Q: What does r²SCAN give for Hf2Fe2Al [Cmmm]?
A: The states at the Fermi level per eV per atom of its element (Hf 5d) is 0.53, the states at the Fermi level per eV per atom of its element (Fe 3d) is 0.64 and the states at the Fermi level per eV per atom of its element (Al 3p) is 0.21.